DFT results

RbTiCdAs2 (rubidium titanium cadmium arsenide) (space group #115)
functional: r2SCAN
cell volume V (5 atoms): 161.1 Å³

Al3Cu3SeS5 (space group #157)
functional: HSE06
cell volume V (Z = 1): 204.4 Å³
volume per atom: 17.03 Å³

Si2GeO6 (space group #21)
functional: PBE
cell volume V (Z = 2): 272.0 Å³

PtTa4C4Sn (space group #156)
functional: MACE-MPA-0 (machine-learned potential)
cell volume V (10 atoms): 156.8 Å³

HfTiO4 (hafnium titanium oxide) (space group #115)
functional: MACE-MPA-0+D3(BJ) (machine-learned potential)
cell volume V (6 atoms): 62.61 Å³

Hg8Cd7CrTe8S8 (space group #1)
functional: r2SCAN+rVV10
cell volume V (Z = 1): 939.5 Å³

Mg2AgZn2Hg intermetallic (space group #12)
functional: HSE06
cell volume V: 223.5 Å³
number of formula units Z: 2
volume per atom: 18.63 Å³

BaLuNi2O5 (barium lutetium nickel oxide) (space group #123)
functional: PBE+U
cell volume V (9 atoms): 112.7 Å³

Au4TeSeS6 (space group P1)
functional: PBEsol
cell volume V: 273.1 Å³
number of atoms in the cell: 12
volume per atom: 22.76 Å³

Cu3Te4 (copper telluride) (space group #12)
functional: r2SCAN
cell volume V (14 atoms): 310.0 Å³
volume per atom: 22.14 Å³

Y4H5 (yttrium hydride) (space group #111)
functional: r2SCAN
cell volume V (9 atoms): 140.8 Å³

Pb7S4Se3 (space group #160)
functional: PBE
cell volume V (hexagonal axes, 42 atoms): 1211 Å³
volume per atom: 28.83 Å³